Simulation summary

[r²SCAN] Pd2Pt9Rh [No. 123]: volume of the conventional unit cell = 181.7 Å³, number of formula units Z = 1
[r²SCAN] AuMn2Pd [No. 47]: cell volume = 61.85 Å³, number of atoms in the cell = 4, volume per atom = 15.46 Å³
[PBEsol] cubic Br3CsPb [No. 221]: volume of the conventional unit cell = 201.5 Å³, number of formula units Z = 1
[r²SCAN] Cd2OZr4 [No. 12]: volume of the conventional unit cell = 271.9 Å³, number of atoms in the cell = 14
[r²SCAN] O6Si2Zr [No. 162]: unit cell volume (9 atoms) = 84.87 Å³
[PBEsol] AlC2Ti3 [No. 194]: volume of the unit cell (Z = 2) = 149.1 Å³
[r²SCAN] PbSe3Zr [No. 221]: unit cell volume (5 atoms) = 141.9 Å³, volume per atom = 28.38 Å³
[vdW-DF2] HfPtSe2Te2 [No. 12]: volume of the conventional unit cell (12 atoms) = 353.2 Å³, volume per atom = 29.43 Å³
[r2SCAN+U] CsMnO2 [I-42d]: cell volume = 302.6 Å³, number of formula units Z = 4
[r²SCAN] MgAlInSnO6 [R3]: volume of the conventional unit cell (hexagonal axes, 30 atoms) = 327.9 Å³
[rigid-ion Morse (force field)] Er2O7Zr2 [No. 12]: cell volume V (22 atoms) = 363.2 Å³
[r²SCAN] CaGaSi [No. 194]: unit cell volume = 128.3 Å³, number of atoms in the cell = 6, volume per atom = 21.39 Å³
[r²SCAN] Rb2PBr5 [I4mm]: unit cell volume (16 atoms) = 572.7 Å³, volume per atom = 35.80 Å³
[bond-order (force field)] Cd2SeTe [P3m1]: conventional cell volume = 122.7 Å³, number of formula units Z = 1
[PET-OMat-S (machine-learned potential)] As3Sn4 [No. 166]: unit cell volume (hexagonal axes, 21 atoms) = 551.4 Å³
[r2SCAN+rVV10] CoSnTh [No. 189]: cell volume V (9 atoms) = 186.8 Å³
[r²SCAN] InNi2Zr2 [No. 127]: cell volume V (10 atoms) = 171.2 Å³
[r²SCAN] LaP2Rh2 [No. 139]: cell volume V (10 atoms) = 178.0 Å³
[r²SCAN] CdIr2Sm2 [No. 127]: volume of the conventional unit cell = 222.3 Å³, number of atoms in the cell = 10, volume per atom = 22.23 Å³
[PET-MAD-S 1.6 (machine-learned potential)] P8SiSn3Zn4 [No. 5]: cell volume V = 694.4 Å³, number of atoms in the cell = 32
[PBEsol] F4K2O2W [No. 12]: cell volume V = 274.6 Å³, number of formula units Z = 2
[r²SCAN] AlGa3Sb4 [No. 215]: conventional cell volume = 232.1 Å³, number of formula units Z = 1, volume per atom = 29.01 Å³
[HSE06] BaSe2SrTe2Ti [No. 4]: unit cell volume = 484.6 Å³, number of atoms in the cell = 14, volume per atom = 34.62 Å³
[r2SCAN+SOC] Ga2PdYZn [No. 119]: volume of the unit cell = 180.9 Å³, number of formula units Z = 2, volume per atom = 18.09 Å³
[r2SCAN+SOC] Nb5Mo3 [Pmm2]: volume of the unit cell = 135.9 Å³, number of atoms in the cell = 8
[SG4] Ga2In2P3Sb [No. 35]: unit cell volume = 392.5 Å³, number of formula units Z = 2, volume per atom = 24.53 Å³
[MACE-MPA-0 (machine-learned potential)] PbSe2Sn [No. 166]: cell volume V (hexagonal axes) = 347.5 Å³, number of formula units Z = 3, volume per atom = 28.96 Å³
[PET-OMat-S (machine-learned potential)] Mn3Co5Ni2 [P3m1]: cell volume (Z = 1) = 106.6 Å³
[PET-OMat-S (machine-learned potential)] AsBiGaP [No. 156]: cell volume V (4 atoms) = 114.3 Å³
[LDA] RbKPtH2 [R3m]: unit-cell volume (hexagonal axes, 15 atoms) = 363.9 Å³, volume per atom = 24.26 Å³
[r²SCAN] hcp Al [No. 194]: conventional cell volume = 32.06 Å³, number of atoms in the cell = 2
[MACE-MPA-0 (machine-learned potential)] β-AgBiSe2: unit cell volume (hexagonal axes) = 303.8 Å³, number of formula units Z = 3